First-principles data

Crystal & Symmetry & Case & Theory & Result \\
\hline
K2AgPu3O12 & C2/m & - & r2SCAN & hole effective mass at 5° from the a axis 3.7 m_e; effective hole mass parallel to b 5.8 m_e; m_h at 5° to the (001) plane normal 35 m_e \\
NiInCr4S8 & F-43m & at 300 K & r2SCAN & median mean free path of heat-carrying phonons 110 nm; median group velocity of heat-carrying phonons 2.9 km/s; median relaxation time of heat-carrying phonons 30 ps \\